PbHgSe2 (space group P-4m2) by DFT (r2SCAN) → unit cell volume 138.3 Å³, number of formula units Z 1
CaScS2 (space group R-3m) by DFT (r2SCAN) → unit cell volume (hexagonal axes, 12 atoms) 239.5 Å³
Ba4P2I (space group R-3m) by r2SCAN+rVV10 → unit cell volume (hexagonal axes, Z = 3) 935.3 Å³
RbLiMgTe2 (space group I-4m2) by SCAN → unit cell volume (Z = 2) 321.0 Å³
Zn2NiFe3O8 (space group C2/m) by r2SCANh → unit cell volume (28 atoms) 291.8 Å³
Ca6RhPd (space group C2/m) by r2SCAN+rVV10 → unit cell volume (16 atoms) 539.4 Å³, volume per atom 33.71 Å³
CdZrF6 (space group Fm-3m) by DFT (r2SCAN) → unit cell volume 606.1 Å³, number of formula units Z 4
Zn2SbAsO7 (space group C2/m) by DFT-PBEsol → unit cell volume 560.6 Å³, number of atoms in the cell 44
Zr2B (space group R3m) by DFT (r2SCAN) → unit cell volume (hexagonal axes) 307.7 Å³, number of formula units Z 6, volume per atom 17.09 Å³
GeSi6C7 (space group R3m) by SevenNet-0 (machine-learned potential) → unit cell volume (hexagonal axes, 42 atoms) 451.2 Å³
ErAu5 (space group F-43m) by HSEsol (remark: doubtful) → unit cell volume (Z = 4) 450.7 Å³
VI3 (space group P6_3/mcm) by r2SCAN+U+rVV10 → unit cell volume 287.0 Å³, number of formula units Z 2
CaLa2Se4 (space group Cmcm) by r2SCAN+rVV10 → unit cell volume (Z = 4) 842.5 Å³
MgV2O6 (space group Fm-3m) by DFT-PBE → unit cell volume 405.4 Å³, number of formula units Z 4, volume per atom 11.26 Å³
Cs3As (space group Im-3) by r2SCAN+rVV10 → unit cell volume 2284 Å³, number of atoms in the cell 32
orthorhombic SiS2 (space group Ibam) by MACE-MPA-0+D3(BJ) (machine-learned potential) → unit cell volume 290.3 Å³, number of atoms in the cell 12
Ti3C2 MXene (space group P6_3/mmc) by DFT-PBEsol → unit cell volume (10 atoms) 120.2 Å³, volume per atom 12.02 Å³
Ir3Se2Te4 (space group C2/m) by SevenNet-l3i5 (machine-learned potential) → unit cell volume (18 atoms) 413.9 Å³
Ca2FeIr4Ge3 (space group P-4m2) by DFT-PBEsol → unit cell volume (10 atoms) 174.3 Å³, volume per atom 17.43 Å³
CsGaTeS (space group C2/c) by DFT (r2SCAN) → unit cell volume 2237 Å³, number of formula units Z 16
TiPt2S3Se3 (space group Cm) by rev-vdW-DF2 → unit cell volume (18 atoms) 369.0 Å³, volume per atom 20.50 Å³
Ba2ZnMoO6 (space group Fm-3m) by SevenNet-0 (machine-learned potential) → unit cell volume (Z = 4) 557.5 Å³, volume per atom 13.94 Å³
RbHf2Zr2N5 (space group R3m) by DFT (r2SCAN) → unit cell volume (hexagonal axes) 404.1 Å³, number of formula units Z 3
Mg4S2SeTe (space group P2/m) by DFT-PBE → unit cell volume 170.0 Å³, number of formula units Z 1
Fe2Ni9As (space group P4/mmm) by DFT-PBEsol → unit cell volume (Z = 1) 129.3 Å³
Nb2Co12P7 (space group P-6) by DFT (r2SCAN) → unit cell volume 234.8 Å³, number of atoms in the cell 21, volume per atom 11.18 Å³
HgZn5S4Te2 (space group R3) by DFT-PBEsol → unit cell volume (hexagonal axes, 36 atoms) 825.8 Å³
CaSnTe2 (space group P4/mmm) by DFT-PBE → unit cell volume 131.8 Å³, number of atoms in the cell 4
Hf2TcIr (space group Fm-3m) by DFT (r2SCAN) → unit cell volume 274.4 Å³, number of formula units Z 4
MgCd2S2Se (space group P3m1) by r2SCAN+D3(BJ)-ATM → unit cell volume (Z = 2) 303.7 Å³
Pd3AsP3Se2 (space group Pbcn) by DFT (r2SCAN) → unit cell volume 1356 Å³, number of formula units Z 8, volume per atom 18.83 Å³
quartz (SiO2) (space group P3_221) by PET-MAD-S 1.6 (machine-learned potential) → unit cell volume 113.8 Å³, number of formula units Z 3